Simulation summary

Within MPB, on r²SCAN with the gap of HSE06, monoclinic LiYGe₂Se₄ (Cm) is found to have a minimum pitch between two waveguides at 1310 nm of 711 nm.